First-principles data

With SevenNet-0 (machine-learned potential), we obtain for CsRb₄CuSb₂ [R-3m] a unit cell volume (hexagonal axes) of 1012 Å³ and a number of formula units Z of 3.

Calculations on cubic PbTiO3 [Pm-3m] with PBEsol yield a unit cell volume of 59.99 Å³ and a number of formula units Z of 1.

Calculations on Nb₅Ga₂Ge [I4/mcm] with r2SCAN yield a unit cell volume of 537.0 Å³ and a number of atoms in the cell of 32.

Calculations on Pb2Ge2Se2STe3 [Cm] with LDA yield a unit cell volume of 516.8 Å³ and a number of formula units Z of 2.

Calculations on CdMn₅Al₄As₄Se₆ [R3m] with r2SCAN yield a unit cell volume (hexagonal axes, 60 atoms) of 1463 Å³.

With MACE-MPA-0 (machine-learned potential), we obtain for NiCuSn₂ [P-3m1] a unit cell volume (4 atoms) of 73.50 Å³.

Calculations on V₃Ni₂ [I4/mmm] with MACE-MPA-0 (machine-learned potential) yield a unit cell volume of 122.3 Å³ and a number of atoms in the cell of 10.

Calculations on Cu₂LaYS₄ [I-4m2] with PBEsol yield a unit cell volume (Z = 2) of 316.1 Å³.